Computed values

Crystal; Symmetry; Theory; Result
gadolinite-(Y) (Y2Be2FeSi2O10); -; r2SCAN+U; "largest spin moment within a sphere 3.40 μB; mean spin splitting in the top 1 eV of filled states 0.007 eV; mean spin splitting in the bottom 1 eV of empty states 0.012 eV; best other order less best altermagnet -0.2 meV per magnetic atom"
FeInF6; R-3; r2SCAN+U; largest spin moment within a sphere 4.11 μB
Li5Fe5Ti2O12; C2, No. 5; r2SCAN+U; largest spin moment within a sphere 3.98 μB
Ce3Cu4Ge4; Immm, No. 71; r²SCAN; largest spin moment within a sphere 0.83 μB